DFT results

Within r2SCAN+rVV10, C28H24N2S2 (P-1) is found to have a single-crystal elastic constant C24 of -6.9 GPa, a single-crystal elastic constant C25 of 0.4 GPa, a single-crystal elastic constant C26 of -0.9 GPa, a single-crystal elastic constant C34 of 0.1 GPa, a single-crystal elastic constant C35 of 0.5 GPa and a single-crystal elastic constant C36 of 1.6 GPa.